DFT results

## magnesium ultraphosphate (space group P21/c, No. 14)
r2SCAN results
conventional cell volume (64 atoms): 833.9 Å³